Task: estimate the r2SCAN result for hexagonal NbPtSi (space group No. 189).
Answer: cell volume (Z = 3) 137.1 Å³